DFT results

With r2SCAN, we obtain for CaCo₂BP in I4mm, tetragonal a 3d orbital population per Co atom (occupied states) of 7.9, a barycentre of the filled part of the Co 3d band referenced to the Fermi energy of -2.41 eV, a 2p orbital population per B atom (occupied states) of 2.7, a barycentre of the filled part of the B 2p band referenced to the Fermi energy of -3.52 eV, a 3p orbital population per P atom (occupied states) of 4.0 and a barycentre of the filled part of the P 3p band referenced to the Fermi energy of -4.54 eV. With r2SCAN, we obtain for a (102)-oriented surface of TiMnAl₂ in P4/mmm, tetragonal (TiMnAl₂ termination above TiMnAl₂) a shift of the outer Al atoms toward the vacuum, relative to the slab midplane of 0.09 Å, a shift of the outer Ti atoms toward the vacuum, relative to the slab midplane of -0.03 Å and a shift of the outer Mn atoms toward the vacuum, relative to the slab midplane of 0.04 Å. With r²SCAN+rVV10 with HSE06 band edges, we obtain for a tetragonal InGaAs₂(001) [zincblende (100)]/monoclinic Ga₂O₃(100) junction a VBO (InGaAs₂ − Ga₂O₃) of 3.44 eV and a CBO (InGaAs₂ − Ga₂O₃) of -0.165 eV. With r²SCAN+rVV10, we obtain for monoclinic HfTe₃(001)/monoclinic MoO₂(010) a work per unit area to separate the interface into two free surfaces of 0.33 J m⁻², a d_min (film–substrate) of 3.15 Å and a contact potential difference V_CPD of -1.43 eV. With HSE06, we obtain for a substitutional Cu impurity at the Hf site (CuHf) in amorphous Al–Hf–O (25 at.% Al, 12.5 at.% Hf and 62.5 at.% O) (mean over sites) (remark: this method failed its lab check; a learned potential made the glass) a (0/-1) charge transition level above the VBM of 1.05 eV, a (0/-1) charge transition level below the CBM of 4.68 eV, a (-1/-2) charge transition level above the VBM of 1.89 eV, a (-1/-2) charge transition level below the CBM of 3.84 eV, a (-2/-3) charge transition level above the VBM of 4.30 eV and a (-2/-3) charge transition level below the CBM of 1.43 eV. Calculations on Nb₂Ru₃IrCo₂ in Pmm2, orthorhombic with SevenNet-0 (machine-learned potential) yield a minimum optical phonon frequency ω_min at the Γ point (imaginary modes negative) of 68.68 cm^-1. With r²SCAN+rVV10, we obtain for RbLiPaSe3 in Cmcm an effective mass of electrons along the crystallographic a axis of 3.6 m0, an electron effective mass me* along the c direction of 12 m0 and an electron m* (∥ b) of 21 m0. With PBEsol, we obtain for KBrF₆ (potassium hexafluorobromate) in R3̄m, rhombohedral a formation energy from the elements of -1.60 eV/atom. Calculations on Na₄Ga₃Ge₃O₁₂I sodalite with r2SCAN yield a Frohlich constant for electrons of 2.67, a binding energy of the electron polaron of 121 meV, a polaron effective mass m*p (electron) of 0.73 m0 and a mean energy of the longitudinal polar phonons of 44 meV. Calculations on Ba2PtAg3 in Fmmm with r2SCAN yield a reflectance at a wavelength of 450 nm of 41 %, a reflectance at a wavelength of 550 nm of 46 %, a reflectance at a wavelength of 633 nm of 44 % and a reflectance at a wavelength of 650 nm of 44 %. Calculations on SrBiO(BO₃) in C2/m, monoclinic with r²SCAN shifted to the HSE06 gap yield an absorption threshold for vertical transitions at α = 1 μm⁻¹ of 4.46 eV, a theoretical optical absorption onset relative to Eg of 0.47 eV, an absorption threshold for vertical transitions at α = 10 μm⁻¹ of 4.80 eV, an α_dir(589 nm) of 0.00 per μm and an ideal solar cell efficiency for a 0.5 μm thick absorber with direct absorption only of 0.0 %. With r²SCAN+rVV10, we obtain for Pr(HPO₃)(H₂PO₂)·2H₂O in P2₁2₁2₁, orthorhombic a single-crystal elastic constant C11 of 47.5 GPa, a single-crystal elastic constant C12 of 4.4 GPa, a single-crystal elastic constant C13 of 9.3 GPa, a single-crystal elastic constant C22 of 107 GPa, a single-crystal elastic constant C23 of 0.2 GPa and a single-crystal elastic constant C33 of 32.0 GPa. With r2SCAN, we obtain for FeRu₅Al₆ in Immm, orthorhombic an average Bader volume of Fe of 13.9 Å³, an average Bader volume of Ru of 22.8 Å³ and an average Bader volume of Al of 5.3 Å³. With MS0, we obtain for a sheet of GeTe in P3m1 (3 layers) (remark: doubtful) a surface ionization potential (IP) of 4.83 eV. With PBEsol, we obtain for Sr₂PtPd₃ in R3̄m, rhombohedral a c33 of 185.5 GPa, a c44 of 40.41 GPa, a Poisson's ratio from the Hill-averaged bulk and shear moduli of 0.323, an isotropic aggregate VP of 4.083 km s⁻¹, a vt (polycrystal) of 2.089 km s⁻¹ and a Debye temperature ΘD from the average sound velocity of 258.7 K. With PET-OMat-S (machine-learned potential), we obtain for HgSn₂Se₃ in I4/mmm, tetragonal a formation energy from the elements of -0.31 eV/atom. With r2SCAN, we obtain for CdZnS₂ in Pmc2₁, orthorhombic a bulk modulus B of 68 GPa. Calculations on cubic ZrO₂(110)/cubic CdSe(110) with r²SCAN+rVV10 yield a work per unit area to separate the interface into two free surfaces of 0.72 J m⁻², a d_min (film–substrate) of 2.23 Å and a dipole potential step across the interface of -1.80 eV. Calculations on ZrTa₅C₂ in C2/m, monoclinic with r2SCAN yield a formation energy from the elements of -0.49 eV/atom. With r²SCANh, we obtain for InTi₈Si₁₅O₄₇F in P1, triclinic a density ρ of 3.33 g/cm³. Calculations on BaRh(SO₄)₂ in P1̄, triclinic with HSE06 yield a theoretical band gap of 3.54 eV. Calculations on Rb₂Cu₃HgF₁₂ in C2/m, monoclinic with HSE06 yield a theoretical spin-resolved band gap (one channel) of 2.05 eV. Calculations on LiY(CN₂)₂ in Pbcn, orthorhombic with r2SCAN yield an electric field gradient Vzz at Li of -0.041 ×10²¹ V/m², an EFG asymmetry (Li) of 0.75, a modulus of the lithium nuclear quadrupole coupling e²Qq/h of 0.039 MHz, a highest zero-field quadrupole resonance frequency of the Li nuclei of 0.021 MHz, an electric field gradient Vzz at Y of 4.78 ×10²¹ V/m² and an EFG asymmetry (Y) of 0.15. With PBE+D3, we obtain for sinoite (disilicon dinitride oxide) a bulk modulus B of 112 GPa.